Simulation summary

When Cd$_{2}$Mg$_{2}$S$_{3}$Se (space group P4/mmm) is calculated with WC, the conventional cell volume is 155.1 Å³ and the number of formula units Z is 1.

When PdIrHf$_{2}$ (space group Cmcm) is calculated with DFT (r2SCAN), the conventional cell volume is 292.5 Å³, the number of formula units Z is 4 and the volume per atom is 18.28 Å³.

When ZnNa$_{5}$SiP (space group Pmm2) is calculated with LAK, the conventional cell volume is 167.6 Å³ and the number of formula units Z is 1.

When NbTiO$_{4}$ (space group I-4m2) is calculated with DFT (r2SCAN), the conventional cell volume (12 atoms) is 148.5 Å³.

When AlPt5P (space group P4/mmm) is calculated with hybrid DFT (HSE06), the conventional cell volume (7 atoms) is 103.7 Å³.

When Ni$_{6}$PtCo$_{3}$Fe$_{2}$ (space group Pm) is calculated with EAM (force field), the conventional cell volume (12 atoms) is 134.3 Å³ and the volume per atom is 11.19 Å³.

We ran DFT (r2SCAN) on RhLiO$_{2}$ (space group I4$_{1}$/amd) and found that its conventional cell volume is 152.3 Å³ and its number of atoms in the cell is 16.

We ran DFT (r2SCAN) on CaKAs (space group P6$_{3}$/mmc) and found that its conventional cell volume (6 atoms) is 162.0 Å³ and its volume per atom is 27.00 Å³.

When BiCaCs (space group P4/nmm) is calculated with DFT (r2SCAN), the conventional cell volume is 273.4 Å³ and the number of atoms in the cell is 6.

We ran SevenNet-0 (machine-learned potential) on PtCo$_{2}$RuSi$_{8}$ (space group R3m) and found that its conventional cell volume (hexagonal axes) is 510.9 Å³ and its number of atoms in the cell is 36.

When Al$_{2}$RhRu$_{3}$Ti$_{2}$ (space group I-4m2) is calculated with PET-MAD-S 1.6 (machine-learned potential), the conventional cell volume (Z = 2) is 222.0 Å³.

We ran DFT (r2SCAN) on ordered Na$_{0.5}$Li$_{2.5}$As (space group R-3m) and found that its conventional cell volume (hexagonal axes) is 367.7 Å³ and its number of atoms in the cell is 24.

When ZrFe4Zn4Al4 (space group I4/mmm) is calculated with DFT (r2SCAN), the conventional cell volume (26 atoms) is 367.1 Å³ and the volume per atom is 14.12 Å³.

When SiO2 (space group Pna21) is calculated with Tersoff (force field), the conventional cell volume is 189.0 Å³ and the number of formula units Z is 4.

We ran PET-MAD-S 1.6 (machine-learned potential) on IrLaSi$_{3}$ (space group I4mm) and found that its conventional cell volume is 180.7 Å³ and its number of atoms in the cell is 10.

We ran DFT (PBE) on FeNiCsAs$_{2}$ (space group I-4m2) and found that its conventional cell volume is 223.6 Å³ and its number of atoms in the cell is 10.

When Cr$_{2}$Mo$_{3}$ (space group P4/mmm) is calculated with DFT (PBEsol), the conventional cell volume (10 atoms) is 136.8 Å³ and the volume per atom is 13.68 Å³.

When PdZrB (space group Pnma) is calculated with DFT (r2SCAN), the conventional cell volume is 168.0 Å³ and the number of formula units Z is 4.

When Co$_{2}$SrO$_{3}$ (space group Cmmm) is calculated with rigid-ion Morse (force field) (remark: doubtful: it relaxed to a cell whose proportions differ from the given one's by over 8%), the conventional cell volume (Z = 2) is 167.2 Å³ and the volume per atom is 13.93 Å³.

We ran DFT (r2SCAN) on the rubidium copper zirconium telluride RbCuZrTe₃ (space group P2₁/m) and found that its conventional cell volume (12 atoms) is 389.3 Å³.

We ran r2SCAN+rVV10 on Cs2ThI6 (space group Fm-3m) and found that its conventional cell volume is 1704 Å³ and its number of atoms in the cell is 36.

When CeY3Ag2 (space group P4/mmm) is calculated with MACE-MPA-0 (machine-learned potential), the conventional cell volume is 160.2 Å³ and the number of atoms in the cell is 6.

When NbZrBaSe$_{5}$ (space group P-1) is calculated with DFT (r2SCAN), the conventional cell volume (64 atoms) is 1876 Å³.

We ran DFT (r2SCAN) on InSrBa (space group I4mm) and found that its conventional cell volume is 266.6 Å³ and its number of formula units Z is 2.

When Ru2Rh4Pt3 (space group C2/m) is calculated with DFT (r2SCAN), the conventional cell volume (Z = 2) is 255.4 Å³ and the volume per atom is 14.19 Å³.

We ran r2SCAN+rVV10 on CdH$_{10}$C$_{8}$O$_{12}$ (space group P-1) and found that its conventional cell volume (Z = 1) is 292.6 Å³.

When MnCo3Si4 (space group R3) is calculated with DFT (r2SCAN), the conventional cell volume (hexagonal axes) is 259.2 Å³ and the number of formula units Z is 3.

When V$_{8}$DyO$_{12}$ (space group I4$_{1}$/amd) is calculated with r2SCAN+U, the conventional cell volume is 946.7 Å³ and the number of formula units Z is 4.

We ran PET-OMat-S (machine-learned potential) on BaZn2P2 (space group I4/mmm) and found that its conventional cell volume (Z = 2) is 218.0 Å³ and its volume per atom is 21.80 Å³.

We ran DFT (r2SCAN) on FeRu2Bi (space group Fm-3m) and found that its conventional cell volume is 252.6 Å³ and its number of formula units Z is 4.

When Li$_{4}$TeO$_{5}$ (space group P-1) is calculated with DFT (r2SCAN), the conventional cell volume is 182.2 Å³ and the number of atoms in the cell is 20.

We ran DFT (PBE) on Cu (space group Fm-3m) and found that its conventional cell volume is 48.09 Å³, its number of atoms in the cell is 4 and its volume per atom is 12.02 Å³.